Simulation summary

Q: What does DFT-PBEsol give for trigonal PtKS6I (P-31c)?
A: The unit cell volume (Z = 2) is 483.8 Å³ and the volume per atom is 26.88 Å³.

Task: estimate the DFT-r2SCAN result for orthorhombic hafnium zirconium carbide HfZrC (Pmn2_1).
Answer: unit cell volume (6 atoms) 100.7 Å³